Simulation summary

As2Ba3N (P-62m) by r2SCAN -> formation energy -0.9 eV per atom